hybrid DFT (HSE06) run on melt-quenched amorphous O₆₆.₆₇Zr₁₆.₆₇Si₁₆.₆₇, substitutional Fe impurity at the Si site (Fe_{Si}) (remark: this method missed its lab check; a learned potential made the glass; only 2 of 6 sites gave a value) finished: trap level σ over sites (vertical transition 0 → +1, energies from Ev) = 0.28 eV, trap level σ over sites (vertical transition -3 → -2, energies from Ev) = 0.47 eV
hybrid DFT (HSE06) run on amorphous Ta2O5, Re on Ta's site (remark: this method missed its lab check; a learned potential made the glass) finished: trap level σ over sites (vertical transition -2 → -1, energies from Ev) = 0.65 eV
hybrid DFT (HSE06) run on amorphous LaAlO3, Bi on La's site (remark: this method missed its lab check; a learned potential made the glass; often inside a band) finished: trap level σ over sites (vertical transition +1 → +2, energies from Ev) = 0.15 eV, trap level σ over sites (vertical transition 0 → +1, energies from Ev) = 0.07 eV
hybrid DFT (HSE06) run on melt-quenched amorphous O₆₃.₆₄La₁₈.₁₈Hf₁₈.₁₈, substitutional Ru impurity at the Hf site (Ru_{Hf}) (remark: this method missed its lab check; a learned potential made the glass) finished: trap level σ over sites (vertical transition -2 → -1, energies from Ev) = 0.17 eV
hybrid DFT (HSE06) run on melt-quenched amorphous O₆₆.₆₇Hf₃₃.₃₃, interstitial Fe atom (Feᵢ) (remark: this method missed its lab check; a learned potential made the glass) finished: trap level σ over sites (vertical transition +4 → +3, energies from Ev) = 0.23 eV, trap level σ over sites (vertical transition +3 → +2, energies from Ev) = 0.43 eV, trap level σ over sites (vertical transition +2 → +3, energies from Ev) = 0.23 eV, trap level σ over sites (vertical transition +2 → +1, energies from Ev) = 0.10 eV, trap level σ over sites (vertical transition +1 → +2, energies from Ev) = 0.25 eV, trap level σ over sites (vertical transition 0 → +1, energies from Ev) = 0.32 eV
hybrid DFT (HSE06) run on amorphous SiO2, Ca on Si's site (remark: this method missed its lab check; a learned potential made the glass; HSE06 spreads holes too much in silica) finished: trap level σ over sites (vertical transition -1 → 0, energies from Ev) = 0.09 eV, trap level σ over sites (vertical transition -1 → -2, energies from Ev) = 0.58 eV, trap level σ over sites (vertical transition -2 → -1, energies from Ev) = 0.17 eV
hybrid DFT (HSE06) run on melt-quenched amorphous O₆₆.₆₇Zr₃₃.₃₃, substitutional Ag impurity at the Zr site (Ag_{Zr}) (remark: this method missed its lab check; a learned potential made the glass) finished: trap level σ over sites (vertical transition 0 → -1, energies from Ev) = 0.59 eV, trap level σ over sites (vertical transition -1 → -2, energies from Ev) = 0.23 eV, trap level σ over sites (vertical transition -2 → -1, energies from Ev) = 0.19 eV, trap level σ over sites (vertical transition -2 → -3, energies from Ev) = 0.23 eV, trap level σ over sites (vertical transition -3 → -2, energies from Ev) = 0.36 eV
hybrid DFT (HSE06) run on melt-quenched amorphous O₆₀In₄₀, substitutional Pd impurity at the In site (Pd_{In}) (remark: this method missed its lab check; a learned potential made the glass) finished: trap level σ over sites (vertical transition 0 → +1, energies from Ev) = 0.23 eV, trap level σ over sites (vertical transition -1 → 0, energies from Ev) = 0.28 eV, trap level σ over sites (vertical transition -2 → -1, energies from Ev) = 0.31 eV
hybrid DFT (HSE06) run on melt-quenched amorphous Al₄₂.₈₆O₄₂.₈₆N₁₄.₂₉, substitutional P impurity at the Al site (P_{Al}) (remark: this method missed its lab check in oxides; a learned potential made the glass) finished: trap level σ over sites (vertical transition +1 → +2, energies from Ev) = 0.57 eV, trap level σ over sites (vertical transition +1 → 0, energies from Ev) = 0.53 eV, trap level σ over sites (vertical transition 0 → +1, energies from Ev) = 0.39 eV, trap level σ over sites (vertical transition -1 → 0, energies from Ev) = 0.64 eV
hybrid DFT (HSE06) run on amorphous InGaZnO4, Sn_In center (remark: this method missed its lab check; a learned potential made the glass) finished: trap level σ over sites (vertical transition -1 → 0, energies from Ev) = 0.21 eV
hybrid DFT (HSE06) run on amorphous Si3N4, holes trapped by the film itself (remark: this method missed its lab check in oxides; a learned potential made the glass) finished: trap level σ over sites (vertical transition +1 → 0, energies from Ev) = 0.15 eV
hybrid DFT (HSE06) run on melt-quenched amorphous O₇₁.₄₃Nb₂₈.₅₇, substitutional N impurity at the O site (N_{O}) (remark: this method missed its lab check; a learned potential made the glass) finished: trap level σ over sites (vertical transition 0 → +1, energies from Ev) = 0.26 eV, trap level σ over sites (vertical transition 0 → -1, energies from Ev) = 0.22 eV, trap level σ over sites (vertical transition -1 → 0, energies from Ev) = 0.09 eV
hybrid DFT (HSE06) run on melt-quenched amorphous O₆₀Al₄₀, substitutional Te impurity at the Al site (Te_{Al}) (remark: this method missed its lab check; a learned potential made the glass) finished: trap level σ over sites (vertical transition +3 → +2, energies from Ev) = 0.62 eV, trap level σ over sites (vertical transition +2 → +1, energies from Ev) = 0.20 eV, trap level σ over sites (vertical transition 0 → +1, energies from Ev) = 0.51 eV
hybrid DFT (HSE06) run on melt-quenched amorphous O₆₃.₆₄Zr₁₈.₁₈Al₁₈.₁₈, substitutional La impurity at the Zr site (La_{Zr}) (remark: this method missed its lab check; a learned potential made the glass; only 3 of 6 sites gave a value) finished: trap level σ over sites (vertical transition 0 → -1, energies from Ev) = 0.21 eV
hybrid DFT (HSE06) run on melt-quenched amorphous O₆₆.₆₇Ge₃₃.₃₃, interstitial Cu atom (Cuᵢ) (remark: this method missed its lab check; a learned potential made the glass; often inside a band) finished: trap level σ over sites (vertical transition +1 → +2, energies from Ev) = 0.61 eV
hybrid DFT (HSE06) run on melt-quenched amorphous Si₄₀N₄₀O₂₀, substitutional Bi impurity at the Si site (Bi_{Si}) (remark: this method missed its lab check in oxides; a learned potential made the glass; often inside a band) finished: trap level σ over sites (vertical transition -1 → -2, energies from Ev) = 0.20 eV